DFT results

Ag4Co3ReTe16 in P-1
functional: r2SCAN+rVV10
cell volume V: 587.8 Å³
number of formula units Z: 1